Calculated properties

At the r²SCAN level, Tl₃AuO₆ (P1̄) shows a distance to the convex hull of 24 meV per atom, a cohesive energy of 3.29 eV atom⁻¹, an electronic density of states at the Fermi level N(EF) of 0.019 per eV per atom, a bare Sommerfeld coefficient of 0.5 mJ/(mol K²), a ρ of 10.97 g/cm^3 and a ΔHf (incl. SOC) of -0.600 eV atom⁻¹.
At the r²SCAN level, SrIn₆Sn₄ (P6̄m2) shows a distance to the convex hull of 122 meV per atom, a cohesive energy of 2.72 eV atom⁻¹, an electronic density of states at the Fermi level N(EF) of 0.50 per eV per atom, a bare Sommerfeld coefficient of 12.9 mJ/(mol K²), a ρ of 6.48 g/cm^3 and a ΔHf (incl. SOC) of -0.067 eV atom⁻¹.
According to r²SCAN, La₃Ni₂Zn₂ (C2/m) has a distance to the convex hull of 11 meV per atom, a cohesive energy of 3.75 eV atom⁻¹, an electronic density of states at the Fermi level N(EF) of 0.94 per eV per atom, a bare Sommerfeld coefficient of 15.54 mJ/(mol K²) and a ρ of 6.69 g/cm^3.
According to r2SCAN+rVV10, NaZr₄S₈ (R3̄m) has a distance to the convex hull of 1 meV per atom, a cohesive energy of 5.62 eV atom⁻¹, an electronic density of states at the Fermi level N(EF) of 0.36 per eV per atom, a bare Sommerfeld coefficient of 11.2 mJ/(mol K²) and a ρ of 3.51 g/cm^3.
At the r²SCAN level, Ti2Ge (Pnma) shows a distance to the convex hull of 37 meV per atom, a cohesive energy of 5.05 eV atom⁻¹, an electronic density of states at the Fermi level N(EF) of 0.49 per eV per atom, a bare Sommerfeld coefficient of 3.45 mJ/(mol K²) and a ρ of 5.66 g/cm^3.
At the r²SCAN level, Mn2FeGaN (C2/m) shows a distance to the convex hull of 52 meV per atom, a cohesive energy of 4.08 eV atom⁻¹, an electronic density of states at the Fermi level N(EF) of 0.34 per eV per atom, a bare Sommerfeld coefficient of 3.95 mJ/(mol K²) and a ρ of 6.93 g/cm^3.
At the r²SCAN level, NbCo₅ (Cmmm) shows a distance to the convex hull of 77 meV per atom, a cohesive energy of 4.98 eV atom⁻¹, an electronic density of states at the Fermi level N(EF) of 0.60 per eV per atom, a bare Sommerfeld coefficient of 8.46 mJ/(mol K²) and a ρ of 9.17 g/cm^3.
At the r²SCAN level, ordered Sn₀.₅Ge₀.₅ (P6₃mc) shows a distance to the convex hull of 46 meV per atom, a cohesive energy of 3.52 eV atom⁻¹, an electronic density of states at the Fermi level N(EF) of 0.01 per eV per atom, a bare Sommerfeld coefficient of 0.02 mJ/(mol K²), a ρ of 5.53 g/cm^3 and a ΔHf (incl. SOC) of 0.047 eV atom⁻¹.
According to r²SCAN, Ir₄PdIn₅ (P4/mmm) has a distance to the convex hull of 48 meV per atom, a cohesive energy of 4.70 eV atom⁻¹, an electronic density of states at the Fermi level N(EF) of 0.30 per eV per atom, a bare Sommerfeld coefficient of 7.0 mJ/(mol K²), a ρ of 14.25 g/cm^3 and a ΔHf (incl. SOC) of -0.217 eV atom⁻¹.
According to r²SCAN, LiSc2Mg5 (I4/mmm) has a distance to the convex hull of 19 meV per atom, a cohesive energy of 2.30 eV atom⁻¹, an electronic density of states at the Fermi level N(EF) of 0.68 per eV per atom, a bare Sommerfeld coefficient of 12.80 mJ/(mol K²) and a ρ of 2.01 g/cm^3.
According to r²SCAN, YFe₂Si₃ (Cmcm) has a distance to the convex hull of 61 meV per atom, a cohesive energy of 5.03 eV atom⁻¹, an electronic density of states at the Fermi level N(EF) of 0.48 per eV per atom, a bare Sommerfeld coefficient of 6.78 mJ/(mol K²) and a ρ of 5.45 g/cm^3.
At the r²SCAN level, La₂CuZn₃Al₄ (P4̄m2) shows a distance to the convex hull of 30 meV per atom, a cohesive energy of 3.52 eV atom⁻¹, an electronic density of states at the Fermi level N(EF) of 0.35 per eV per atom, a bare Sommerfeld coefficient of 8.3 mJ/(mol K²) and a ρ of 5.46 g/cm^3.
According to r²SCAN, YPtAl₃ (I4mm) has a distance to the convex hull of 55 meV per atom, a cohesive energy of 5.01 eV atom⁻¹, an electronic density of states at the Fermi level N(EF) of 0.40 per eV per atom, a bare Sommerfeld coefficient of 4.75 mJ/(mol K²), a ρ of 6.36 g/cm^3 and a ΔHf (incl. SOC) of -0.884 eV atom⁻¹.
According to r²SCAN, Tm3Ru4Ge13 (Pm-3n) has a distance to the convex hull of 60 meV per atom, an electronic density of states at the Fermi level N(EF) of 0.31 per eV per atom, a bare Sommerfeld coefficient of 14.6 mJ/(mol K²) and a ρ of 8.61 g/cm^3.
According to r2SCAN+rVV10, Y3P2Te (P63/mmc) has a distance to the convex hull of 0.0 meV per atom, a cohesive energy of 5.65 eV atom⁻¹, an electronic density of states at the Fermi level N(EF) of 0.23 per eV per atom, a bare Sommerfeld coefficient of 3.30 mJ/(mol K²), a ρ of 5.12 g/cm^3 and a ΔHf (incl. SOC) of -1.872 eV atom⁻¹.
At the r²SCAN level, Ba4Ag3Ga (Pmm2) shows a distance to the convex hull of 34 meV per atom, a cohesive energy of 2.74 eV atom⁻¹, an electronic density of states at the Fermi level N(EF) of 0.65 per eV per atom, a bare Sommerfeld coefficient of 12.32 mJ/(mol K²) and a ρ of 5.41 g/cm^3.
According to r2SCAN+rVV10, SrNiBi3 (Pmn21) has a distance to the convex hull of 79 meV per atom, a cohesive energy of 3.26 eV atom⁻¹, an electronic density of states at the Fermi level N(EF) of 0.51 per eV per atom, a bare Sommerfeld coefficient of 6.05 mJ/(mol K²), a ρ of 9.24 g/cm^3 and a ΔHf (incl. SOC) of -0.334 eV atom⁻¹.
At the r²SCAN level, V₂IrC (R3m) shows a distance to the convex hull of 28 meV per atom, a cohesive energy of 6.62 eV atom⁻¹, an electronic density of states at the Fermi level N(EF) of 0.43 per eV per atom, a bare Sommerfeld coefficient of 4.00 mJ/(mol K²), a ρ of 11.16 g/cm^3 and a ΔHf (incl. SOC) of -0.604 eV atom⁻¹.
According to r2SCAN+rVV10, La₆Sb₃AsS₂ (C2/m) has a distance to the convex hull of 34 meV per atom, a cohesive energy of 5.44 eV atom⁻¹, an electronic density of states at the Fermi level N(EF) of 0.37 per eV per atom, a bare Sommerfeld coefficient of 10.4 mJ/(mol K²), a ρ of 6.05 g/cm^3 and a ΔHf (incl. SOC) of -1.866 eV atom⁻¹.
At the r²SCAN level, Ba2Pd6SbTe (C2/m) shows a distance to the convex hull of 106 meV per atom, a cohesive energy of 4.05 eV atom⁻¹, an electronic density of states at the Fermi level N(EF) of 0.33 per eV per atom, a bare Sommerfeld coefficient of 7.8 mJ/(mol K²), a ρ of 8.03 g/cm^3 and a ΔHf (incl. SOC) of -0.697 eV atom⁻¹.
At the r²SCAN level, MnZnSn4 (I4/mcm) shows a distance to the convex hull of 138 meV per atom, a cohesive energy of 2.86 eV atom⁻¹, an electronic density of states at the Fermi level N(EF) of 0.48 per eV per atom, a bare Sommerfeld coefficient of 6.84 mJ/(mol K²), a ρ of 7.38 g/cm^3 and a ΔHf (incl. SOC) of 0.104 eV atom⁻¹.
At the r²SCAN level, YScNi2 (P4/mmm) shows a distance to the convex hull of 45 meV per atom, a cohesive energy of 4.74 eV atom⁻¹, an electronic density of states at the Fermi level N(EF) of 0.66 per eV per atom, a bare Sommerfeld coefficient of 6.20 mJ/(mol K²) and a ρ of 6.03 g/cm^3.
According to r²SCAN, Ti4ZnGa11 (P4mm) has a distance to the convex hull of 16 meV per atom, a cohesive energy of 3.60 eV atom⁻¹, an electronic density of states at the Fermi level N(EF) of 0.27 per eV per atom, a bare Sommerfeld coefficient of 10.1 mJ/(mol K²) and a ρ of 6.94 g/cm^3.
At the r²SCAN level, Mg₁₁Cu₄In₉ (Cmmm) shows a distance to the convex hull of 25 meV per atom, a cohesive energy of 2.44 eV atom⁻¹, an electronic density of states at the Fermi level N(EF) of 0.34 per eV per atom, a bare Sommerfeld coefficient of 19.0 mJ/(mol K²) and a ρ of 5.28 g/cm^3.